Simulation summary

formula, space group, system, theory, remark, defect formation enthalpy ΔHf [eV]
SrCo2As2, I4/mmm, "neutral missing Co atom (v_Co), Co-rich", r2SCAN meta-GGA, -, 0.43
PtAuGa2, P-3m1, "neutral missing Pt atom (v_Pt), 36-atom cell, μi = μi(pure element)", PET-OMat-S (machine-learned potential), -, 1.46
Zr8ON2, C2/m, "neutral missing O atom (v_O), O-rich", r2SCAN meta-GGA, -, 6.53
ordered Ge0.875Si0.125, Pm, "neutral missing Ge atom (v_Ge) (site 2 of 7), silicon-rich, 32 atoms/cell", revTPSS, doubtful: it includes the strain energy of another functional's geometry, 2.28
TiCu2Al, P4mm, "neutral missing Ti atom (v_Ti) (site 3 of 3), 48-atom cell, μi = μi(pure element)", r2SCAN meta-GGA, -, 3.18
NaHgBiF6, P3, "neutral missing F atom (v_F) (next to 2 Bi, 8 F, 1 Hg and 1 Na), 27-atom cell, μi = μi(pure element)", DFT (PBEsol), -, 3.94
ordered Hf2.5Zr0.5C2N, P3m1, "neutral C-on-N antisite (C_N) (site 1 of 2), 48-atom cell, μi = μi(pure element)", SCAN+rVV10, doubtful: it includes the strain energy of another functional's geometry, 1.91
Tl3OAt, P63/mmc, "neutral interstitial H atom (H_i), 30-atom cell, μi = μi(pure element)", r2SCAN meta-GGA, -, 2.05
MgZn3S4, P-43m, "neutral Mg vacancy, Mg-rich", r2SCAN meta-GGA, -, 5.96
CsPd2Bi2, C2/m, "neutral Cs vacancy, Cs-rich", r²SCAN+rVV10, -, 2.18
Zr2Br3Cl3, P-62m, "neutral Zr-on-Br antisite, 24-atom cell, from the pure elements", r²SCAN+D3(BJ), -, 5.50
LiVS2, P-3m1, "neutral missing vanadium atom (Va_V), V-rich", r2SCAN meta-GGA, -, 4.09